Simulation summary

According to r2SCAN+U, Ti2LaSr2O7 (Cm, monoclinic) has a magnetization of 0.074 T and a spin polarisation P(EF) of 84 %. According to strained cells' levels (r2SCAN, without spin-orbit coupling), Sn2HfO4 (P4_2/mbc, tetragonal) (temperature: 900, bands: hse06, carriers: holes, doping: 19) has a deformation potential E_def of the valence band of 2.0 eV. According to r²SCAN, V2CuS4 (F-43m, cubic) has an elastic tensor component C11 of 145 GPa, an elastic tensor component C12 of 80.5 GPa and an elastic tensor component C44 of 50.3 GPa. At the r²SCAN level, a Bi_Ta center in TaO glass (atomic ratio Ta:O = 28.6:71.4) (average over sites) (remark: the same calculation in HSE06 failed its lab check; a learned potential made the glass) shows a (+1/−2) charge transition level above the VBM of 0.93 eV.